Calculated properties

At the r2SCAN level, YIn8 (space group #139) shows an E_coh of 2.74 eV/atom, a Fermi-level density of states of 0.45 per eV per atom, an unrenormalized Sommerfeld coefficient γ0 of 9.54 mJ/(mol K²) and a ρ of 7.24 g cm⁻³.
At the r2SCAN level, Ti3Mn2Au (space group P4/mmm) shows an E_coh of 4.23 eV/atom, a Fermi-level density of states of 0.77 per eV per atom, an unrenormalized Sommerfeld coefficient γ0 of 10.92 mJ/(mol K²), a ρ of 8.10 g cm⁻³ and an energy of formation including the spin-orbit interaction of -0.257 eV/atom.
According to r2SCAN, Sc3HfZr4 (space group #31) has an E_coh of 5.14 eV/atom, a Fermi-level density of states of 1.07 per eV per atom, an unrenormalized Sommerfeld coefficient γ0 of 20.24 mJ/(mol K²), a ρ of 5.96 g cm⁻³ and an energy of formation including the spin-orbit interaction of 0.006 eV/atom.
According to r2SCAN, Mn2RuIr (space group P4/mmm) has an E_coh of 5.27 eV/atom, a Fermi-level density of states of 0.70 per eV per atom, an unrenormalized Sommerfeld coefficient γ0 of 6.64 mJ/(mol K²), a ρ of 12.46 g cm⁻³ and an energy of formation including the spin-orbit interaction of -0.303 eV/atom.
At the r2SCAN level, MgIn5Ga (space group #123) shows an E_coh of 2.37 eV/atom, a Fermi-level density of states of 0.41 per eV per atom, an unrenormalized Sommerfeld coefficient γ0 of 6.86 mJ/(mol K²) and a ρ of 6.39 g cm⁻³.
According to r2SCAN, In8GaBi2 (space group #12) has an E_coh of 2.37 eV/atom, a Fermi-level density of states of 0.44 per eV per atom, an unrenormalized Sommerfeld coefficient γ0 of 11.6 mJ/(mol K²), a ρ of 7.55 g cm⁻³ and an energy of formation including the spin-orbit interaction of 0.047 eV/atom.
At the r2SCAN level, PuAm2O6 (space group P-3m1) shows an E_coh of 6.02 eV/atom, a Fermi-level density of states of 0.66 per eV per atom, an unrenormalized Sommerfeld coefficient γ0 of 13.95 mJ/(mol K²), a ρ of 11.71 g cm⁻³ and an energy of formation including the spin-orbit interaction of -3.345 eV/atom.
At the r2SCAN level, RbNaN4 (space group I41/amd) shows an E_coh of 3.64 eV/atom, a Fermi-level density of states of 0.34 per eV per atom, an unrenormalized Sommerfeld coefficient γ0 of 4.86 mJ/(mol K²) and a ρ of 2.62 g cm⁻³.
According to r2SCAN, LiCe3Pa3S8 (space group #166) has an E_coh of 5.76 eV/atom, a Fermi-level density of states of 0.36 per eV per atom, an unrenormalized Sommerfeld coefficient γ0 of 12.6 mJ/(mol K²), a ρ of 6.40 g cm⁻³ and an energy of formation including the spin-orbit interaction of -2.022 eV/atom.
At the r2SCAN level, BaNiN (space group #123) shows an E_coh of 4.41 eV/atom, a Fermi-level density of states of 0.40 per eV per atom, an unrenormalized Sommerfeld coefficient γ0 of 2.82 mJ/(mol K²) and a ρ of 5.97 g cm⁻³.
At the r2SCAN level, In5Ga2 (space group #127) shows an E_coh of 2.46 eV/atom, a Fermi-level density of states of 0.43 per eV per atom, an unrenormalized Sommerfeld coefficient γ0 of 7.07 mJ/(mol K²) and a ρ of 6.89 g cm⁻³.
According to r2SCAN, BaCa2 (space group #12) has an E_coh of 2.07 eV/atom, a Fermi-level density of states of 0.65 per eV per atom, an unrenormalized Sommerfeld coefficient γ0 of 4.62 mJ/(mol K²) and a ρ of 2.39 g cm⁻³.
At the r2SCAN level, K3Ag4F12 (space group #204) shows an E_coh of 3.19 eV/atom, a Fermi-level density of states of 0.28 per eV per atom, an unrenormalized Sommerfeld coefficient γ0 of 12.5 mJ/(mol K²) and a ρ of 4.19 g cm⁻³.
At the r2SCAN level, Yb3InC (space group #221) shows an E_coh of 3.58 eV/atom, a Fermi-level density of states of 2.33 per eV per atom, an unrenormalized Sommerfeld coefficient γ0 of 27.50 mJ/(mol K²), a ρ of 9.19 g cm⁻³ and an energy of formation including the spin-orbit interaction of -0.433 eV/atom.
At the r2SCAN level, Nb2Mn3Ni (space group #166) shows an E_coh of 4.62 eV/atom, a Fermi-level density of states of 1.04 per eV per atom, an unrenormalized Sommerfeld coefficient γ0 of 14.76 mJ/(mol K²) and a ρ of 7.97 g cm⁻³.
According to r²SCAN+rVV10, CePo2 (space group #129) has an E_coh of 4.31 eV/atom, a Fermi-level density of states of 0.24 per eV per atom, an unrenormalized Sommerfeld coefficient γ0 of 1.71 mJ/(mol K²), a ρ of 9.10 g cm⁻³ and an energy of formation including the spin-orbit interaction of -1.139 eV/atom.